When hexagonal Ga2 La1 in P6/mmm, #191 is calculated with GGA-PBE, the cell volume is 72.37 Å³, the number of formula units Z is 1 and the volume per atom is 24.12 Å³. When SiSn in Cm is calculated with AM05, the cell volume (12 atoms) is 321.8 Å³ and the volume per atom is 26.82 Å³. When trigonal Co1 Mn2 Ni3 in P3m1, #156 is calculated with r2SCAN meta-GGA, the volume of the conventional unit cell is 69.32 Å³ and the number of atoms in the cell is 6. When monoclinic Ag1 O8 W2 Y1 in C2/m, #12 is calculated with HSE06 hybrid DFT, the unit cell volume (48 atoms) is 613.9 Å³. When CuPt-ordered InGaAs2 in R3m is calculated with PET-OMAD-S (machine-learned potential), the unit-cell volume (hexagonal axes) is 306.2 Å³ and the number of atoms in the cell is 12. When monoclinic ordered CdSe0.5S0.25Te0.25 in Pm, #6 is calculated with HISS, the unit cell volume is 232.4 Å³, the number of atoms in the cell is 8 and the volume per atom is 29.06 Å³. When zinc-blende boron monophosphide is calculated with PBE+D3(BJ), the volume of the unit cell is 93.57 Å³ and the number of formula units Z is 4. We ran GGA-PBEsol on tetragonal Al2 O6 Sc1 Y1 in P4/mmm, #123 and found that its cell volume is 96.82 Å³ and its number of formula units Z is 1. We ran r2SCAN meta-GGA on orthorhombic Au2 Pd1 in Cmcm, #63 and found that its unit cell volume (Z = 4) is 199.2 Å³. We ran HSE06 hybrid DFT on Ni6Pd2Sn3Sb in Pmm2 and found that its unit cell volume (Z = 1) is 191.8 Å³ and its volume per atom is 15.98 Å³. We ran r2SCAN+rVV10 on tetragonal I5 K1 Sn2 in I4/mcm, #140 and found that its cell volume is 1206 Å³ and its number of atoms in the cell is 32. When AuAg3 in Fmmm is calculated with r2SCAN meta-GGA, the volume of the conventional unit cell is 277.2 Å³, the number of formula units Z is 4 and the volume per atom is 17.33 Å³.